compound & space group & method & result \\
\hline
In2Si2O7 & Fd-3m & r2SCAN & cell volume V (88 atoms) 839.0 Å³ \\
TlY$_2$CsSe$_4$ & P$\bar{6}$m2, #187 & LDA & cell volume V 227.8 Å³; number of atoms in the cell 8; volume per atom 28.48 Å³ \\
ZnLa$_2$P & Cmcm, #63 & r2SCAN+rVV10 & cell volume V (Z = 4) 448.3 Å³ \\
Cu$_6$AsPS$_8$ & Pm, #6 & PBE & cell volume V (16 atoms) 293.0 Å³; volume per atom 18.31 Å³ \\
B$_3$AlP$_3$As & P3m1, #156 & PBEsol & cell volume V (Z = 1) 112.3 Å³ \\
Bi$_3$AuIn$_2$ & Cm, #8 & PET-OMAD-S (machine-learned potential) & cell volume V 331.0 Å³; number of atoms in the cell 12; volume per atom 27.58 Å³ \\
Al$_5$N$_3$PAs & Imm2, #44 & PET-OMat-S (machine-learned potential) & cell volume V 286.9 Å³; number of atoms in the cell 20; volume per atom 14.35 Å³ \\
cubic BaF2 & Fm-3m & PBEsol & cell volume V (Z = 4) 230.4 Å³; volume per atom 19.20 Å³ \\